DFT results

NbVAl [Imma] by MACE-MPA-0 (machine-learned potential) → volume of the conventional unit cell (12 atoms) 189.2 Å³
Zr4Zn [I4/mmm] by r2SCAN meta-GGA → conventional cell volume 214.7 Å³, number of formula units Z 2
Mg4Ag3Sn [R-3m] by r2SCAN meta-GGA → unit-cell volume (hexagonal axes) 463.9 Å³, number of atoms in the cell 24
Cu2InAlS2Se2 [C2] by HSE06 hybrid DFT → unit cell volume 346.6 Å³, number of formula units Z 2, volume per atom 21.66 Å³
luzonite-type InGa3P4 by DFT-LDA → unit cell volume 166.1 Å³, number of formula units Z 1, volume per atom 20.76 Å³
AgAl [P-3m1] by DFT-LDA → cell volume 63.35 Å³, number of atoms in the cell 4
V2GaC [R-3m] by r2SCAN meta-GGA → unit-cell volume (hexagonal axes, Z = 3) 143.3 Å³
BiInO4 [Cmmm] by r2SCAN meta-GGA → cell volume 160.8 Å³, number of atoms in the cell 12